DFT results

r2SCAN run on Y3Cu2Ga4 (C2/m) finished: bare Drude plasma energy = 3.66 eV, minimum unscreened ħω_p over polarizations = 3.25 eV, lowest bulk plasmon energy = 13.97 eV, plasmonic FOM (−Re ε/Im ε) at 633 nm = 0.37, total solar absorptance of an opaque surface = 44 %, visible light transmission (VLT) through a 10 nm film = 37 %
r2SCAN run on hexagonal Mn2Te3 (manganese telluride) (#193) finished: bare Drude plasma energy = 2.68 eV, minimum unscreened ħω_p over polarizations = 2.42 eV, lowest bulk plasmon energy = 17.17 eV, plasmonic FOM (−Re ε/Im ε) at 633 nm = 0.12, total solar absorptance of an opaque surface = 47 %, visible light transmission (VLT) through a 10 nm film = 43 %